First-principles data

Task: estimate the DFT (r2SCAN) result for PuSc2TlO8 (space group Cmmm).
Answer: average QTAIM atomic volume of Tl 15.8 Å3, average QTAIM atomic volume of Sc 8.7 Å3, average QTAIM atomic volume of Pu 12.8 Å3 and average QTAIM atomic volume of O 13.8 Å3

Task: estimate the DFT (r2SCAN) result for Mg3La2 (space group P4/mmm).
Answer: average QTAIM atomic volume of La 32.5 Å3 and average QTAIM atomic volume of Mg 28.3 Å3

Q: What does DFT (r2SCAN) give for IrNiSrB2 (space group I-4m2)?
A: The average QTAIM atomic volume of Sr is 18.1 Å3, the average QTAIM atomic volume of Ni is 11.9 Å3, the average QTAIM atomic volume of Ir is 19.7 Å3 and the average QTAIM atomic volume of B is 12.4 Å3.

Task: estimate the DFT (r2SCAN) result for Ga2InIr5Y2 (space group P4/mbm).
Answer: average QTAIM atomic volume of Y 13.6 Å3, average QTAIM atomic volume of Ir 21.4 Å3, average QTAIM atomic volume of In 15.6 Å3 and average QTAIM atomic volume of Ga 11.0 Å3

Task: estimate the r²SCAN+rVV10 result for C10H17BN4O5 (space group P21).
Answer: average QTAIM atomic volume of C 8.0 Å3, average QTAIM atomic volume of H 5.2 Å3, average QTAIM atomic volume of B 2.6 Å3, average QTAIM atomic volume of O 16.1 Å3 and average QTAIM atomic volume of N 15.4 Å3

Task: estimate the r²SCAN+rVV10 result for PbK3Rb3I8 (space group R-3m).
Answer: average QTAIM atomic volume of Rb 30.3 Å3, average QTAIM atomic volume of K 23.1 Å3, average QTAIM atomic volume of Pb 27.4 Å3 and average QTAIM atomic volume of I 59.7 Å3

Task: estimate the DFT (r2SCAN) result for KAl2O6P (space group C2/c).
Answer: average QTAIM atomic volume of K 18.4 Å3, average QTAIM atomic volume of Al 3.4 Å3, average QTAIM atomic volume of P 2.7 Å3 and average QTAIM atomic volume of O 16.1 Å3

Q: What does DFT (r2SCAN) give for Ni12CrSi3 (space group P4/mmm)?
A: The average QTAIM atomic volume of Cr is 9.5 Å3, the average QTAIM atomic volume of Ni is 10.5 Å3 and the average QTAIM atomic volume of Si is 10.8 Å3.

Task: estimate the DFT (r2SCAN) result for CsGaSe2O8 (space group P-3).
Answer: average QTAIM atomic volume of Cs 36.8 Å3, average QTAIM atomic volume of Ga 6.8 Å3, average QTAIM atomic volume of Se 8.3 Å3 and average QTAIM atomic volume of O 15.9 Å3

Task: estimate the DFT (r2SCAN) result for Ni8Fe2As (space group C2/m).
Answer: average QTAIM atomic volume of Fe 10.3 Å3, average QTAIM atomic volume of Ni 10.9 Å3 and average QTAIM atomic volume of As 14.4 Å3

Q: What does DFT (r2SCAN) give for V6CoSn (space group Pm-3)?
A: The average QTAIM atomic volume of V is 12.1 Å3, the average QTAIM atomic volume of Co is 16.5 Å3 and the average QTAIM atomic volume of Sn is 21.1 Å3.

Task: estimate the DFT (r2SCAN) result for Al2O3 (aluminum(III) oxide) (space group C2/m).
Answer: average QTAIM atomic volume of Al 3.3 Å3 and average QTAIM atomic volume of O 13.1 Å3

Task: estimate the DFT (r2SCAN) result for TaLaN2 (space group R-3m).
Answer: average QTAIM atomic volume of La 18.6 Å3, average QTAIM atomic volume of Ta 11.1 Å3 and average QTAIM atomic volume of N 12.0 Å3

Q: What does DFT (r2SCAN) give for SnScLa2C (space group P4/mmm)?
A: The average QTAIM atomic volume of La is 23.9 Å3, the average QTAIM atomic volume of Sc is 14.4 Å3, the average QTAIM atomic volume of Sn is 45.9 Å3 and the average QTAIM atomic volume of C is 19.1 Å3.

Task: estimate the DFT (r2SCAN) result for SnIn5Pd6 (space group Cmmm).
Answer: average QTAIM atomic volume of Pd 18.5 Å3, average QTAIM atomic volume of In 16.5 Å3 and average QTAIM atomic volume of Sn 17.9 Å3

Task: estimate the DFT (r2SCAN) result for K4Nb8SiO34P4 (space group P-4m2).
Answer: average QTAIM atomic volume of K 20.8 Å3, average QTAIM atomic volume of Nb 9.0 Å3, average QTAIM atomic volume of Si 3.0 Å3, average QTAIM atomic volume of P 2.8 Å3 and average QTAIM atomic volume of O 16.0 Å3